Simulation summary

Ca3In2As4 (Pnnm), (010) surface, ending in Ca over As by r²SCAN+rVV10 => tensile surface stress averaged over directions 0.0 N/m
Ca2CuAu3 (Fmmm) by DFT (r2SCAN) => wavelength (dip in reflectance) 700 nm, reflectance (dip in reflectance) 48 %